Task: estimate the PBEsol+DMFT result for NaMoO3 in Pm-3m (u: 2.8, j: 0.29, wavelength: 1064).
Answer: free electrons' plasma energy by DMFT 4.66 eV, plasma edge by DMFT 1.93 eV, ε1 at 1064 nm by DMFT -11.4 and ε2 at 1064 nm by DMFT 2